Calculated properties

At the HSE level, ZrS2 (C2/m) shows a calculated bandgap energy of 1.8 eV. Experiment gives ZrS2 (phase not stated) a band gap of 1.68 eV (indirect).
According to r²SCAN, HfRuZn4 (F-43m) has a bulk modulus K of 161 GPa.
At the r²SCAN level, orthorhombic Ti<sub>2</sub>GeSi<sub>3</sub> (Pmmn) shows a √⟨u_a²⟩ of Si at 298 K of 0.067 Å, a u<sub>rms</sub>(Si) along b at 298 K of 0.065 Å and a 298 K rms displacement ⟨u_c²⟩^(1/2) of silicon atoms of 0.077 Å.
According to r2SCAN+rVV10, rhombohedral La<sub>5</sub>Ni<sub>2</sub>PtGa<sub>2</sub>Si<sub>3</sub>BrF (R3m) has a formation energy ΔE<sub>cp</sub> relative to the most competing phases of 55 meV/atom and a DOS at the Fermi level of 0.52 per eV per atom.
At the HSE06 with spin–orbit coupling level, orthorhombic SrSn<sub>4</sub>Te<sub>5</sub> (Immm) shows a conductivity-to-relaxation-time ratio (undoped, a direction, 300 K) of 9.2e-05 ×10¹⁸ per Ω m s, a conductivity-to-relaxation-time ratio (undoped, a direction, 600 K) of 0.032 ×10¹⁸ per Ω m s, a conductivity-to-relaxation-time ratio (undoped, a direction, 900 K) of 0.34 ×10¹⁸ per Ω m s, a b-axis electrical conductivity per relaxation time σ/τ of the undoped material at room temperature of 0.00014 ×10¹⁸ per Ω m s, a b-axis electrical conductivity per relaxation time σ/τ of the undoped material at 600 K of 0.054 ×10¹⁸ per Ω m s and a b-axis electrical conductivity per relaxation time σ/τ of the undoped material at 900 K of 0.63 ×10¹⁸ per Ω m s.
At the r2SCAN+U+rVV10 shifted to the HSE06 gap level, monoclinic Na<sub>2</sub>NiCl<sub>5</sub> (P2<sub>1</sub>/m) shows a calculated absorption onset relative to the band gap of 0.05 eV, an optical absorption edge at 10 μm⁻¹ (direct transitions only) of 1.73 eV, an α<sub>direct</sub> at λ = 589 nm of 15 per μm and an ideal solar cell efficiency η (thickness L = 0.5 μm, direct absorption) of 29.4 %.
At the r²SCAN level, orthorhombic ZrRuGe<sub>2</sub> (Pbam) shows a volume per atom of 16 Å^3/atom.
At the r²SCAN level, triclinic Ca<sub>4</sub>AlZr<sub>4</sub>Ge<sub>7</sub>O<sub>28</sub> (P1) shows an elastic shear modulus of 47 GPa and a Young's modulus E of 126 GPa.
According to GGA-PBEsol, monoclinic Pb<sub>6</sub>SSe<sub>5</sub> (C2/m) has a wavenumber of the lowest-lying optical phonon at the Brillouin zone centre (negative if imaginary) of 38.58 cm⁻¹.
At the r²SCAN level, monoclinic K<sub>2</sub>HgNp<sub>3</sub>O<sub>12</sub> (C2/m) shows an average net Bader charge per K atom of 0.92 e, an average net Bader charge per Hg atom of 1.09 e, an average net Bader charge per Np atom of 2.93 e and an average net Bader charge per O atom of -0.98 e.
According to r2SCAN+U+rVV10, orthorhombic TiOCl (Pmmn) has an intralayer electron effective mass of 1.6 m0, a m*<sub>DOS</sub> (electrons) of 7.1 m0, an effective density of states in the conduction band at room temperature of 4.7e+20 per cm³, an energy separation to the next conduction band of the same spin of 0.29 eV, a valence-band hole effective mass of 4.4 m0 and an in-plane hole effective mass m*<sub>h</sub>,∥ of 3.1 m0.
At the DD-r2SCANH level, trigonal Bi<sub>2</sub>O<sub>2</sub>S (P-3m1) (+2% biaxial strain parallel to (0001), zero out-of-plane strain) shows a calculated lowest direct bandgap of 2.751 eV.
According to HSE, monoclinic AgMnO<sub>4</sub> (P2<sub>1</sub>/c) has a calculated minimum direct band gap of 1.47 eV and a calculated E<sub>g</sub> (with SOC) of 1.42 eV.
At the r²SCAN level, Y3CuO (Cmcm) shows an O quadrupolar coupling constant C<sub>Q</sub> (absolute value) of 0.368 MHz and a max. NQR freq. (O) of 0.102 MHz.
According to r2SCAN+rVV10 with HSE06 band edges, a V<sub>P</sub> center in orthorhombic Ba<sub>5</sub>P<sub>2</sub>O<sub>2</sub> (Ima2) (remark: further charges may be stable) has a no. of unpaired electrons for defect charge +2 of 1, a no. of unpaired electrons for defect charge +1 of 0.00 and a no. of unpaired electrons for defect charge 0 of 1.
At the r²SCAN level, trigonal SrSn<sub>2</sub>Ge<sub>2</sub> (P-3m1) shows a ρλ product along the least favorable axis of 129 ×10⁻¹⁶ Ω m².